Computed values

Formula  Theory  Remark  Electron barrier [eV]  Hole barrier [eV]
film of orthorhombic Ru$_{2}$Si (100) on rhombohedral SbI$_{3}$ (01$\bar{1}$2)  r2SCAN+rVV10 with HSE06 band edges  this method failed a lab check: a barrier's change between two metals on one substrate  0.78  1.41
film of cubic ScAs (100) on orthorhombic Sb$_{2}$Se$_{3}$ (100)  r2SCAN+rVV10 with HSE06 band edges  this method failed a lab check: a barrier's change between two metals on one substrate  0.234  1.11
ScRh on top of CdSe (0001)  r2SCAN with HSE06 band edges  this method failed its lab check  -0.57  1.99
film of bcc Na (110) on rhombohedral CuAlO$_{2}$ (01$\bar{1}$2)  r2SCAN+rVV10 with HSE06 band edges  this method failed a lab check: a barrier's change between two metals on one substrate  0.616  2.88